Computed values

[DFT (r2SCAN)] NaBaMoN3 in C2/c, #15: conduction-band density-of-states effective mass = 4.3 m_0, effective conduction band density of states (300 K) = 2.3e+20 cm^-3, gap to the next-higher conduction band = 0.43 eV, valence-band hole effective mass = 1.4 m_0, DOS effective mass m*_DOS (holes) = 2.0 m_0, valence band effective density of states Nv at 300 K = 6.9e+19 cm^-3
[DFT (r2SCAN)] AcInPuO6 in P-31c, #163: conduction-band density-of-states effective mass = 17 m_0, effective conduction band density of states (300 K) = 1.8e+21 cm^-3, energy of the next same-spin conduction band above the lowest conduction band = 0.00 eV, spin splitting between the conduction band edges = 0.66 eV, valence-band hole effective mass = 6.4 m_0, DOS effective mass m*_DOS (holes) = 8.2 m_0
[DFT (r2SCAN)] beta-Er(BH4)3: conduction-band density-of-states effective mass = 3.4 m_0, effective conduction band density of states (300 K) = 1.6e+20 cm^-3, gap to the next-higher conduction band = 0.00 eV, valence-band hole effective mass = 1.3 m_0, DOS effective mass m*_DOS (holes) = 2.9 m_0, valence band effective density of states Nv at 300 K = 1.2e+20 cm^-3
[DFT (r2SCAN)] Cs3Bi(PO4)2 in P-3m1, #164: conduction-band density-of-states effective mass = 0.65 m_0, effective conduction band density of states (300 K) = 1.3e+19 cm^-3, gap to the next-higher conduction band = 0.97 eV, valence-band hole effective mass = 3.1 m_0, DOS effective mass m*_DOS (holes) = 4.7 m_0, valence band effective density of states Nv at 300 K = 2.6e+20 cm^-3
[DFT (r2SCAN)] scheelite-type DyNbO4: conduction-band density-of-states effective mass = 9.2 m_0, effective conduction band density of states (300 K) = 7e+20 cm^-3, gap to the next-higher conduction band = 0.00 eV, valence-band hole effective mass = 2.8 m_0, DOS effective mass m*_DOS (holes) = 5.3 m_0, valence band effective density of states Nv at 300 K = 3.1e+20 cm^-3
[DFT (r2SCAN)] CaLa2ZrO6 in R-3, #148: conduction-band density-of-states effective mass = 17 m_0, effective conduction band density of states (300 K) = 1.8e+21 cm^-3, gap to the next-higher conduction band = 0.20 eV, valence-band hole effective mass = 2.1 m_0, DOS effective mass m*_DOS (holes) = 5.1 m_0, valence band effective density of states Nv at 300 K = 2.9e+20 cm^-3
[DFT (r2SCAN)] Sm5Ru2O12 in C2/m, #12: conduction-band density-of-states effective mass = 10 m_0, effective conduction band density of states (300 K) = 8.2e+20 cm^-3, energy of the next same-spin conduction band above the lowest conduction band = 0.03 eV, valence-band hole effective mass = 3.5 m_0, DOS effective mass m*_DOS (holes) = 9.8 m_0, valence band effective density of states Nv at 300 K = 7.7e+20 cm^-3
[DFT (r2SCAN)] NaAgP2O6 in C2/c: conduction-band density-of-states effective mass = 0.54 m_0, effective conduction band density of states (300 K) = 9.9e+18 cm^-3, gap to the next-higher conduction band = 2.69 eV, valence-band hole effective mass = 5.8 m_0, DOS effective mass m*_DOS (holes) = 6.6 m_0, valence band effective density of states Nv at 300 K = 4.3e+20 cm^-3
[r2SCAN+rVV10] Cs3InBr6 in P42/m, #84: conduction-band density-of-states effective mass = 0.61 m_0, effective conduction band density of states (300 K) = 1.2e+19 cm^-3, gap to the next-higher conduction band = 0.17 eV, valence-band hole effective mass = 6.9 m_0, DOS effective mass m*_DOS (holes) = 7.6 m_0, valence band effective density of states Nv at 300 K = 5.2e+20 cm^-3
[DFT (r2SCAN)] Li2SrGeS4 in I-42m: conduction-band density-of-states effective mass = 0.45 m_0, effective conduction band density of states (300 K) = 7.7e+18 cm^-3, gap to the next-higher conduction band = 2.08 eV, valence-band hole effective mass = 0.93 m_0, DOS effective mass m*_DOS (holes) = 0.91 m_0, valence band effective density of states Nv at 300 K = 2.2e+19 cm^-3
[r2SCAN+rVV10] RbNaIn2Br6 in R3: conduction-band density-of-states effective mass = 1.3 m_0, effective conduction band density of states (300 K) = 3.6e+19 cm^-3, gap to the next-higher conduction band = 2.23 eV, valence-band hole effective mass = 1.7 m_0, DOS effective mass m*_DOS (holes) = 6.4 m_0, valence band effective density of states Nv at 300 K = 4.1e+20 cm^-3
[r2SCAN+U] SrMnP2O7 in P21/c: conduction-band density-of-states effective mass = 0.57 m_0, effective conduction band density of states (300 K) = 1.1e+19 cm^-3, energy of the next same-spin conduction band above the lowest conduction band = 0.45 eV, DOS effective mass m*_DOS (holes) = 27 m_0, valence band effective density of states Nv at 300 K = 3.5e+21 cm^-3, energy offset ΔE to the next same-spin valence band = 0.00 eV